monoclinic OsSbSe (#14), p-type carriers by HSE06 + spin-orbit coupling => Seebeck coefficient at 600 K and a carrier concentration of 1e+18 cm⁻³ 730 uV/K, Seebeck coefficient at 600 K and a carrier concentration of 1e+19 cm⁻³ 531 uV/K, Seebeck coefficient at 600 K and a carrier concentration of 1e+20 cm⁻³ 336 uV/K, Seebeck coefficient at 600 K and a carrier concentration of 1e+21 cm⁻³ 152 uV/K
LiTi2(PO4)3 (R-3c), electrons by r²SCAN + spin-orbit coupling (remark: The electrons are so heavy that they may hop rather than move in bands, which the calculation assumes) => Seebeck coefficient at 600 K and a carrier concentration of 1e+18 cm⁻³ -820 uV/K, Seebeck coefficient at 600 K and a carrier concentration of 1e+19 cm⁻³ -621 uV/K, Seebeck coefficient at 600 K and a carrier concentration of 1e+20 cm⁻³ -423 uV/K, Seebeck coefficient at 600 K and a carrier concentration of 1e+21 cm⁻³ -226 uV/K
MgAl2Si2 (P-3m1), holes by HSE06 + spin-orbit coupling => Seebeck coefficient at 600 K and a carrier concentration of 1e+18 cm⁻³ -29 uV/K, Seebeck coefficient at 600 K and a carrier concentration of 1e+19 cm⁻³ -29 uV/K, Seebeck coefficient at 600 K and a carrier concentration of 1e+20 cm⁻³ -21 uV/K, Seebeck coefficient at 600 K and a carrier concentration of 1e+21 cm⁻³ 38 uV/K
orthorhombic BaTe2O6 (#63), p-type carriers by HSE06 + spin-orbit coupling => Seebeck coefficient at 600 K and a carrier concentration of 1e+18 cm⁻³ 746 uV/K, Seebeck coefficient at 600 K and a carrier concentration of 1e+19 cm⁻³ 548 uV/K, Seebeck coefficient at 600 K and a carrier concentration of 1e+20 cm⁻³ 351 uV/K, Seebeck coefficient at 600 K and a carrier concentration of 1e+21 cm⁻³ 165 uV/K
tetragonal SrSnP (#129), electron transport by HSE06 + spin-orbit coupling => Seebeck coefficient at 600 K and a carrier concentration of 1e+20 cm⁻³ -4 uV/K, Seebeck coefficient at 600 K and a carrier concentration of 1e+21 cm⁻³ -3 uV/K
CrB-type strontium monosilicide, p-type carriers by r²SCAN + spin-orbit coupling (remark: The undoped crystal's own electrons and holes change the coefficient by 10 μV/K or more up to 10²¹ per cm³ at 300 K, up to 10²¹ at 600 K and up to 10²¹ at 900 K, and the second set's often at heavier doping and lower temperature too. Those values, of which some even have their sign reversed, hang on the overlap, and on giving electrons and holes the same relaxation time. r2SCAN can close a real gap) => Seebeck coefficient at 600 K and a carrier concentration of 1e+18 cm⁻³ -2 uV/K, Seebeck coefficient at 600 K and a carrier concentration of 1e+19 cm⁻³ -2 uV/K, Seebeck coefficient at 600 K and a carrier concentration of 1e+20 cm⁻³ -1 uV/K, Seebeck coefficient at 600 K and a carrier concentration of 1e+21 cm⁻³ 0 uV/K
triclinic aluminium orthovanadate (#2), electron transport by r²SCAN + spin-orbit coupling (remark: The electrons are so heavy that they may hop rather than move in bands, which the calculation assumes) => Seebeck coefficient at 600 K and a carrier concentration of 1e+18 cm⁻³ -860 uV/K, Seebeck coefficient at 600 K and a carrier concentration of 1e+19 cm⁻³ -661 uV/K, Seebeck coefficient at 600 K and a carrier concentration of 1e+20 cm⁻³ -463 uV/K, Seebeck coefficient at 600 K and a carrier concentration of 1e+21 cm⁻³ -264 uV/K
orthorhombic V2Te2O9 (#43), electron transport by r²SCAN + spin-orbit coupling (remark: The electrons are so heavy that they may hop rather than move in bands, which the calculation assumes) => Seebeck coefficient at 600 K and a carrier concentration of 1e+18 cm⁻³ -784 uV/K, Seebeck coefficient at 600 K and a carrier concentration of 1e+19 cm⁻³ -585 uV/K, Seebeck coefficient at 600 K and a carrier concentration of 1e+20 cm⁻³ -387 uV/K, Seebeck coefficient at 600 K and a carrier concentration of 1e+21 cm⁻³ -188 uV/K
monoclinic SrBiO3 (#15), p-type carriers by HSE06 + spin-orbit coupling => Seebeck coefficient at 600 K and a carrier concentration of 1e+18 cm⁻³ 724 uV/K, Seebeck coefficient at 600 K and a carrier concentration of 1e+19 cm⁻³ 525 uV/K, Seebeck coefficient at 600 K and a carrier concentration of 1e+20 cm⁻³ 326 uV/K, Seebeck coefficient at 600 K and a carrier concentration of 1e+21 cm⁻³ 124 uV/K
Cd3BeS4 (I-42m), electrons by r²SCAN + spin-orbit coupling => Seebeck coefficient at 600 K and a carrier concentration of 1e+18 cm⁻³ -384 uV/K, Seebeck coefficient at 600 K and a carrier concentration of 1e+19 cm⁻³ -197 uV/K, Seebeck coefficient at 600 K and a carrier concentration of 1e+20 cm⁻³ -64 uV/K
orthorhombic Ba4InNbO8 (#65), p-type carriers by r²SCAN + spin-orbit coupling => Seebeck coefficient at 600 K and a carrier concentration of 1e+18 cm⁻³ 800 uV/K, Seebeck coefficient at 600 K and a carrier concentration of 1e+19 cm⁻³ 602 uV/K, Seebeck coefficient at 600 K and a carrier concentration of 1e+20 cm⁻³ 406 uV/K, Seebeck coefficient at 600 K and a carrier concentration of 1e+21 cm⁻³ 224 uV/K
monoclinic Ba4Te2SeS (#10), p-type carriers by r²SCAN + spin-orbit coupling => Seebeck coefficient at 600 K and a carrier concentration of 1e+18 cm⁻³ 567 uV/K, Seebeck coefficient at 600 K and a carrier concentration of 1e+19 cm⁻³ 372 uV/K, Seebeck coefficient at 600 K and a carrier concentration of 1e+20 cm⁻³ 202 uV/K, Seebeck coefficient at 600 K and a carrier concentration of 1e+21 cm⁻³ 94 uV/K
orthorhombic Rb2LiPO4 (#36), p-type carriers by HSE06 + spin-orbit coupling (remark: The holes are so heavy that they may hop rather than move in bands, which the calculation assumes) => Seebeck coefficient at 600 K and a carrier concentration of 1e+18 cm⁻³ 809 uV/K, Seebeck coefficient at 600 K and a carrier concentration of 1e+19 cm⁻³ 610 uV/K, Seebeck coefficient at 600 K and a carrier concentration of 1e+20 cm⁻³ 412 uV/K, Seebeck coefficient at 600 K and a carrier concentration of 1e+21 cm⁻³ 214 uV/K
triclinic lithium aluminum molybdate (#2), electron transport by HSE06 + spin-orbit coupling (remark: The electrons are so heavy that they may hop rather than move in bands, which the calculation assumes) => Seebeck coefficient at 600 K and a carrier concentration of 1e+18 cm⁻³ -793 uV/K, Seebeck coefficient at 600 K and a carrier concentration of 1e+19 cm⁻³ -594 uV/K, Seebeck coefficient at 600 K and a carrier concentration of 1e+20 cm⁻³ -396 uV/K, Seebeck coefficient at 600 K and a carrier concentration of 1e+21 cm⁻³ -199 uV/K
monoclinic strontium monoaluminate (#5), electron transport by HSE06 + spin-orbit coupling => Seebeck coefficient at 600 K and a carrier concentration of 1e+18 cm⁻³ -475 uV/K, Seebeck coefficient at 600 K and a carrier concentration of 1e+19 cm⁻³ -280 uV/K, Seebeck coefficient at 600 K and a carrier concentration of 1e+20 cm⁻³ -112 uV/K
D023 hafnium trialuminide (#139), electron transport by r²SCAN + spin-orbit coupling (remark: The undoped crystal's own electrons and holes change the coefficient by 10 μV/K or more up to 10²¹ per cm³ at 300 K, up to 10²¹ at 600 K and up to 10²¹ at 900 K, and the second set's often at heavier doping and lower temperature too. Those values, of which some even have their sign reversed, hang on the overlap, and on giving electrons and holes the same relaxation time) => Seebeck coefficient at 600 K and a carrier concentration of 1e+20 cm⁻³ 0 uV/K
trigonal scandium tellurate (#150), p-type carriers by r²SCAN + spin-orbit coupling (remark: The holes are so heavy that they may hop rather than move in bands, which the calculation assumes) => Seebeck coefficient at 600 K and a carrier concentration of 1e+18 cm⁻³ 835 uV/K, Seebeck coefficient at 600 K and a carrier concentration of 1e+19 cm⁻³ 637 uV/K, Seebeck coefficient at 600 K and a carrier concentration of 1e+20 cm⁻³ 439 uV/K, Seebeck coefficient at 600 K and a carrier concentration of 1e+21 cm⁻³ 243 uV/K
beta-magnesium molybdate, electron transport by r²SCAN + spin-orbit coupling => Seebeck coefficient at 600 K and a carrier concentration of 1e+18 cm⁻³ -766 uV/K, Seebeck coefficient at 600 K and a carrier concentration of 1e+19 cm⁻³ -567 uV/K, Seebeck coefficient at 600 K and a carrier concentration of 1e+20 cm⁻³ -370 uV/K, Seebeck coefficient at 600 K and a carrier concentration of 1e+21 cm⁻³ -180 uV/K
triclinic La3TaO7 (#2), p-type carriers by HSE06 + spin-orbit coupling (remark: The holes are so heavy that they may hop rather than move in bands, which the calculation assumes) => Seebeck coefficient at 600 K and a carrier concentration of 1e+18 cm⁻³ 819 uV/K, Seebeck coefficient at 600 K and a carrier concentration of 1e+19 cm⁻³ 621 uV/K, Seebeck coefficient at 600 K and a carrier concentration of 1e+20 cm⁻³ 423 uV/K, Seebeck coefficient at 600 K and a carrier concentration of 1e+21 cm⁻³ 225 uV/K
trigonal Ge5As2Te8 (#164), electron transport by HSE06 + spin-orbit coupling => Seebeck coefficient at 600 K and a carrier concentration of 1e+20 cm⁻³ -151 uV/K
monoclinic Ba2SiSe3S (#11), electron transport by HSE06 + spin-orbit coupling => Seebeck coefficient at 600 K and a carrier concentration of 1e+18 cm⁻³ -609 uV/K, Seebeck coefficient at 600 K and a carrier concentration of 1e+19 cm⁻³ -412 uV/K, Seebeck coefficient at 600 K and a carrier concentration of 1e+20 cm⁻³ -223 uV/K, Seebeck coefficient at 600 K and a carrier concentration of 1e+21 cm⁻³ -87 uV/K
cubic MgHg3Se4 (#215), p-type carriers by HSE06 + spin-orbit coupling => Seebeck coefficient at 600 K and a carrier concentration of 1e+18 cm⁻³ 604 uV/K, Seebeck coefficient at 600 K and a carrier concentration of 1e+19 cm⁻³ 414 uV/K, Seebeck coefficient at 600 K and a carrier concentration of 1e+20 cm⁻³ 226 uV/K, Seebeck coefficient at 600 K and a carrier concentration of 1e+21 cm⁻³ 94 uV/K
bixbyite scandium sesquioxide, p-type carriers by HSE06 + spin-orbit coupling => Seebeck coefficient at 600 K and a carrier concentration of 1e+18 cm⁻³ 799 uV/K, Seebeck coefficient at 600 K and a carrier concentration of 1e+19 cm⁻³ 600 uV/K, Seebeck coefficient at 600 K and a carrier concentration of 1e+20 cm⁻³ 402 uV/K, Seebeck coefficient at 600 K and a carrier concentration of 1e+21 cm⁻³ 201 uV/K
FeSi-type PdGa, electron transport by HSE06 + spin-orbit coupling => Seebeck coefficient at 600 K and a carrier concentration of 1e+18 cm⁻³ 16 uV/K, Seebeck coefficient at 600 K and a carrier concentration of 1e+19 cm⁻³ 16 uV/K, Seebeck coefficient at 600 K and a carrier concentration of 1e+20 cm⁻³ 16 uV/K, Seebeck coefficient at 600 K and a carrier concentration of 1e+21 cm⁻³ 15 uV/K
trigonal Sr2Zn2O2TeSe (#156), electron transport by HSE06 + spin-orbit coupling => Seebeck coefficient at 600 K and a carrier concentration of 1e+18 cm⁻³ -415 uV/K, Seebeck coefficient at 600 K and a carrier concentration of 1e+19 cm⁻³ -226 uV/K, Seebeck coefficient at 600 K and a carrier concentration of 1e+20 cm⁻³ -78 uV/K
cubic NaPt3O4 (#223), electron transport by r²SCAN + spin-orbit coupling (remark: The undoped crystal's own electrons and holes change the coefficient by 10 μV/K or more up to 10²¹ per cm³ at 300 K, up to 10²¹ at 600 K and up to 10²¹ at 900 K, and the second set's often at heavier doping and lower temperature too. Those values, of which some even have their sign reversed, hang on the overlap, and on giving electrons and holes the same relaxation time. r2SCAN can close a real gap) => Seebeck coefficient at 600 K and a carrier concentration of 1e+18 cm⁻³ 8 uV/K, Seebeck coefficient at 600 K and a carrier concentration of 1e+19 cm⁻³ 8 uV/K, Seebeck coefficient at 600 K and a carrier concentration of 1e+20 cm⁻³ 8 uV/K, Seebeck coefficient at 600 K and a carrier concentration of 1e+21 cm⁻³ 12 uV/K
tetragonal trilead tetraoxide (#135), p-type carriers by HSE06 + spin-orbit coupling => Seebeck coefficient at 600 K and a carrier concentration of 1e+18 cm⁻³ 724 uV/K, Seebeck coefficient at 600 K and a carrier concentration of 1e+19 cm⁻³ 526 uV/K, Seebeck coefficient at 600 K and a carrier concentration of 1e+20 cm⁻³ 329 uV/K, Seebeck coefficient at 600 K and a carrier concentration of 1e+21 cm⁻³ 137 uV/K
tetragonal Zn2SnSiP4 (#82), electron transport by HSE06 + spin-orbit coupling => Seebeck coefficient at 600 K and a carrier concentration of 1e+18 cm⁻³ -559 uV/K, Seebeck coefficient at 600 K and a carrier concentration of 1e+19 cm⁻³ -366 uV/K, Seebeck coefficient at 600 K and a carrier concentration of 1e+20 cm⁻³ -207 uV/K, Seebeck coefficient at 600 K and a carrier concentration of 1e+21 cm⁻³ -96 uV/K
hexagonal TbAgPb (#186), p-type carriers by r²SCAN + spin-orbit coupling (remark: The undoped crystal's own electrons and holes change the coefficient by 10 μV/K or more up to 10²⁰ per cm³ at 300 K, up to 10²⁰ at 600 K and up to 10²¹ at 900 K, and the second set's often at heavier doping and lower temperature too. Those values, of which some even have their sign reversed, hang on the overlap, and on giving electrons and holes the same relaxation time. r2SCAN can close a real gap. In the DFT code and without spin-orbit coupling, HSE06 gives these bands no gap) => Seebeck coefficient at 600 K and a carrier concentration of 1e+18 cm⁻³ -28 uV/K, Seebeck coefficient at 600 K and a carrier concentration of 1e+19 cm⁻³ -28 uV/K, Seebeck coefficient at 600 K and a carrier concentration of 1e+20 cm⁻³ -26 uV/K, Seebeck coefficient at 600 K and a carrier concentration of 1e+21 cm⁻³ 20 uV/K
cubic titanium orthosilicate (#216), p-type carriers by r²SCAN + spin-orbit coupling => Seebeck coefficient at 600 K and a carrier concentration of 1e+18 cm⁻³ 818 uV/K, Seebeck coefficient at 600 K and a carrier concentration of 1e+19 cm⁻³ 619 uV/K, Seebeck coefficient at 600 K and a carrier concentration of 1e+20 cm⁻³ 421 uV/K, Seebeck coefficient at 600 K and a carrier concentration of 1e+21 cm⁻³ 222 uV/K
monoclinic SrGaF5 (#15), p-type carriers by r²SCAN + spin-orbit coupling (remark: The holes are so heavy that they may hop rather than move in bands, which the calculation assumes) => Seebeck coefficient at 600 K and a carrier concentration of 1e+18 cm⁻³ 878 uV/K, Seebeck coefficient at 600 K and a carrier concentration of 1e+19 cm⁻³ 679 uV/K, Seebeck coefficient at 600 K and a carrier concentration of 1e+20 cm⁻³ 481 uV/K, Seebeck coefficient at 600 K and a carrier concentration of 1e+21 cm⁻³ 283 uV/K
Sr2ScAlS5 (Cmc21), electrons by r²SCAN + spin-orbit coupling => Seebeck coefficient at 600 K and a carrier concentration of 1e+18 cm⁻³ -567 uV/K, Seebeck coefficient at 600 K and a carrier concentration of 1e+19 cm⁻³ -370 uV/K, Seebeck coefficient at 600 K and a carrier concentration of 1e+20 cm⁻³ -183 uV/K, Seebeck coefficient at 600 K and a carrier concentration of 1e+21 cm⁻³ -37 uV/K